{"formula": "SnCdRh₂", "sg": "Fm3̄m, No. 225", "xc": "PBEsol", "volume of the unit cell (16 atoms) [Å³]": 256.8}
{"formula": "RuLiO₂", "sg": "Pnnm, No. 58", "xc": "r2SCAN", "cell volume (8 atoms) [Å³]": 69.44}